Simulation summary

| compound | symmetry | method | result |
|---|---|---|---|
| Ti12Zn2TlSn | P-6m2 | MACE-MPA-0 (machine-learned potential) | unit cell volume 276.4 Å³; number of formula units Z 1 |
| Ba2BiSbO2Te3 | Cm | MACE-MPA-0 (machine-learned potential) | cell volume 556.3 Å³; number of atoms in the cell 18 |
| ErPt5 | P6/mmm | DFT (PBEsol) | conventional cell volume (Z = 1) 106.3 Å³ |
| BaPbMnZn2As2O2 | I4mm | DFT (PBEsol) | unit-cell volume 322.3 Å³; number of formula units Z 2 |
| CdHgTe2 | P3m1 | vdW-DF-cx | conventional cell volume 140.0 Å³; number of formula units Z 1; volume per atom 35.01 Å³ |
| Fe4CoGa | Cm | MACE-MPA-0 (machine-learned potential) | unit cell volume (12 atoms) 144.7 Å³; volume per atom 12.06 Å³ |
| magnesium gallium selenide | P-42m | PET-OMAD-S (machine-learned potential) | cell volume 173.7 Å³; number of formula units Z 1 |
| MgZn4Cl10 | R-3m | r2SCAN+rVV10 | unit-cell volume (hexagonal axes, 45 atoms) 952.7 Å³ |
| YMoGa | P4/nmm | r2SCAN meta-GGA | cell volume V (6 atoms) 121.4 Å³ |
| TaPt | Cmcm | r2SCAN meta-GGA | cell volume V (8 atoms) 133.1 Å³ |
| rock-salt vanadium(IV) carbide | - | r2SCAN+rVV10 | cell volume V (8 atoms) 70.88 Å³ |
| Gd2Ru2In | P4/mbm | r2SCAN meta-GGA | cell volume (10 atoms) 215.6 Å³; volume per atom 21.56 Å³ |
| Cd2SbAsBr2 | Pm | r2SCAN+D3(BJ) | unit-cell volume (6 atoms) 185.0 Å³ |
| Cs3Ba2CeO6 | C2/m | r2SCAN meta-GGA | cell volume V 532.3 Å³; number of atoms in the cell 24 |
| Re5Ga | Cmmm | DFT (PBEsol) | cell volume V (Z = 2) 174.2 Å³ |
| LiCo2CrO4 | P2/c | r2SCAN+U | unit cell volume 147.4 Å³; number of atoms in the cell 16; volume per atom 9.210 Å³ |
| Zn3CdTe4 | P-43m | Stillinger-Weber (force field) | volume of the conventional unit cell 237.5 Å³; number of formula units Z 1; volume per atom 29.68 Å³ |
| CoPt7Ni6 | C2/m | MACE-MPA-0 (machine-learned potential) | cell volume (Z = 2) 375.9 Å³ |
| ZrTe | P-6m2 | DFT (PBE) | unit cell volume (Z = 1) 48.19 Å³ |
| Ca4MgAgSi2 | I4/mcm | r2SCAN meta-GGA | unit cell volume (Z = 4) 778.6 Å³ |
| Pd8Li | I4/mmm | r2SCAN meta-GGA | unit cell volume (Z = 2) 262.8 Å³ |
| Ge2SiN4 | Pm | PET-OMAD-S (machine-learned potential) | conventional cell volume (Z = 2) 163.9 Å³ |
| SiCO4 | Cc | MACE-MPA-0 (machine-learned potential) | unit cell volume 266.6 Å³; number of atoms in the cell 24 |
| Zr2TiHfO8 | C222 | DFT (PBEsol) | conventional cell volume (24 atoms) 321.4 Å³ |
| Cs4H2IBr | P2/m | r2SCAN+rVV10 | unit cell volume (8 atoms) 327.9 Å³; volume per atom 40.99 Å³ |
| zinc metatitanate | P-1 | HSE06 hybrid DFT | volume of the unit cell 142.9 Å³; number of formula units Z 2 |
| Mg2Co5O7 | Imm2 | PET-OMat-S (machine-learned potential) | unit cell volume (28 atoms) 344.3 Å³ |
| LiNbO3-type zinc tin trioxide | R3c | B1WC | cell volume (hexagonal axes) 332.8 Å³; number of formula units Z 6 |
| BaPb2Cl6 | P-62m | r2SCAN+rVV10 | unit cell volume (9 atoms) 238.5 Å³ |
| Ca2Mn2C2N | C2/m | r2SCAN meta-GGA | cell volume V 181.7 Å³; number of atoms in the cell 14 |
| C9H8BrNO | P-1 | r2SCAN+D3(BJ) | volume of the unit cell 401.6 Å³; number of formula units Z 2 |
| Ga6PSb5 | P3m1 | DFT (PBEsol) | volume of the unit cell (12 atoms) 324.6 Å³; volume per atom 27.05 Å³ |